HSE06 run on Al3RhRu2 (Cmmm) finished: lowest zone-centre optic mode frequency (negative when imaginary) = 137.4 cm^-1
r2SCAN run on Ag2BaO4 (I41/a) finished: avg. Bader charge (Ag) = 1.15 e, avg. Bader charge (Ba) = 1.63 e, avg. Bader charge (O) = -0.98 e